DFT results

Compound, Space group, Method, Volume-normalized absorption cross section of a small nanosphere in water (400–700 nm) [μm²/μm³], Volume-normalized absorption cross section of a small nanosphere in water (700–1350 nm) [μm²/μm³]
CaLa5Au6, Immm, DFT (r2SCAN), 36, 6.9
orthorhombic Ta2PtCu, Pmm2, DFT (r2SCAN), 10, 5.0
monoclinic CaNi2B2, C2/c, DFT (r2SCAN), 20, 6.0
cubic Tb4IrIn, F-43m, DFT (r2SCAN), 14, 5.9
cubic NbNi4Pt, F-43m, DFT (r2SCAN), 10, 3.1
orthorhombic MgRh5, Cmmm, DFT (r2SCAN), 8.4, 2.1
monoclinic Ca8PtAu2, C2/m, DFT (r2SCAN), 58, 6.8
orthorhombic Ba2Pd, Pnnm, DFT (r2SCAN), 35, 6.7
tetragonal Zr2NbSi2, P4/mbm, DFT (r2SCAN), 13, 5.4
cubic ZrRh2Zn, Fm-3m, DFT (r2SCAN), 14, 4.3
monoclinic Rh4Si3Sb, Pm, DFT (r2SCAN), 9.2, 4.2
tetragonal ZrCuGaGe, P4/nmm, DFT (r2SCAN), 15, 6.8
CaAg11Al, C2/m, DFT (r2SCAN), 28, 2.1
tetragonal YFe2Ge2, I4/mmm, DFT (r2SCAN), 18, 5.6
triclinic C16H8Cl3Cu2N4S4Se4, P-1, r2SCAN+rVV10, 6.7, 2.6
monoclinic Mg2Ag2Zn3, C2/m, DFT (r2SCAN), 13, 2.5